First-principles data

compound, space group, system, method, result
A-site-ordered perovskite YCu3Mn4O12, Im-3, -, r²SCAN+U, bare intraband plasma frequency ħω_p 2.04 eV; solar absorptance of an opaque sample 74 %; luminous transmittance of a 10 nm thick film 59 %; mean imaginary dielectric constant ε₂ due to interband transitions at wavelengths of 800 to 2500 nm 2.6
C14 Laves phase ZrRu2(11-20) surface, -, -, r2SCAN, work function 4.2 eV
GaMoO4F, P4/nmm, negative charge carriers (e⁻), HSE06 + spin-orbit coupling, absolute Seebeck coefficient S(T = 600 K) at doping level N = 1e+18 cm⁻³ -710 uV/K; absolute Seebeck coefficient S(T = 600 K) at doping level N = 1e+19 cm⁻³ -512 uV/K; absolute Seebeck coefficient S(T = 600 K) at doping level N = 1e+20 cm⁻³ -315 uV/K; absolute Seebeck coefficient S(T = 600 K) at doping level N = 1e+21 cm⁻³ -130 uV/K
V2RhPt8, C2/m, -, r2SCAN, site-projected magnetic moment of V 1.11 μ_B; site-projected magnetic moment of Rh -0.25 μ_B
Ta/GaAs(110) Schottky junction, -, -, r2SCAN, interfacial energy γ 0.08 J/m2
AlTa4Te6Se2, Imm2, -, r²SCAN+rVV10, energy above the convex hull 0.0 meV per atom; cohesive energy 5.01 eV per atom; calculated density 8.29 g/cm^3; ΔE_f with SOC -0.575 eV per atom
Fd-3m MgAl2O4(100) on Pnma CsPbBr3(010), -, -, r²SCAN+rVV10 with HSE06 band edges, valence band offset ΔE_v (positive if lower in CsPbBr3) -3.86 eV; conduction band offset ΔE_c (positive if lower in CsPbBr3) 1.75 eV
Pu2BrF4, R-3m, -, r²SCAN+U, volume magnetization μ_0M 1.05 T; spin polarisation at the Fermi level 100 %
AgTiVO5, C2/m, -, r2SCAN, calculated density 4.91 g/cm^3; formation energy with respect to competing phases 27 meV per atom; cohesive energy 5.68 eV per atom
K3YV2O8(01-12) surface, P-3m1, "O termination above KO, from the bulk band edges", HSE06, conduction band minimum below the vacuum level 2.5 eV
LiTlTcBr6, P-31c, -, r²SCAN+rVV10, electric field gradient V_zz at Tc 0.149 ×10²¹ V/m²; (V_xx − V_yy)/V_zz at the Tc site 0.85; magnitude of e²qQ/h at the Tc site 0.466 MHz; highest zero-field quadrupole resonance frequency of the Tc nuclei 0.073 MHz; electric field gradient V_zz at Br 32.6 ×10²¹ V/m²; (V_xx − V_yy)/V_zz at the Br site 0.23
WBr3Cl, P-1, -, r²SCAN+U+rVV10, "unsigned on-site spin magnetic moment (W, w/ SOC) 1.34 μ_B"